r²SCAN+U predicts that Cs2NaV3F12 (R-3) has an E above hull of 6 meV atom⁻¹ and a ρ of 3.77 g/cm3.
r2SCAN predicts that wadeite-type K2TiSi3O9 has an E above hull of 0.0 meV atom⁻¹, a cohesion energy of 6.03 eV/atom and a ρ of 2.97 g/cm3.
r²SCAN+U gives Cu2 O6 Rh1 Te1 (P-1, #2) an E above hull of 111 meV atom⁻¹, a ρ of 6.10 g/cm3 and a formation energy with SOC of -0.881 eV/atom.
r²SCAN+rVV10 predicts that Cd2 S1 Se1 (I-42d, #122) has an E above hull of 4 meV atom⁻¹, a cohesion energy of 2.86 eV/atom and a ρ of 5.23 g/cm3.
r2SCAN predicts that Sr2Np2O7 (P21/m) has an E above hull of 0.0 meV atom⁻¹, a cohesion energy of 6.34 eV/atom, a ρ of 7.42 g/cm3 and a formation energy with SOC of -3.441 eV/atom.
r²SCAN+rVV10 gives Ag1 Cl4 Fr1 (C2/c, #15) an E above hull of 56 meV atom⁻¹, a ρ of 4.31 g/cm3 and a formation energy with SOC of -1.132 eV/atom.
r²SCAN+rVV10 gives cadmium hydroxide bromide (Cd(OH)Br) (P63mc, #186) an E above hull of 17 meV atom⁻¹, a cohesion energy of 3.16 eV/atom and a ρ of 5.43 g/cm3.
r²SCAN+rVV10 gives C12H10Br4 (P-1, #2) an E above hull of 149 meV atom⁻¹, a cohesion energy of 4.69 eV/atom and a ρ of 2.49 g/cm3.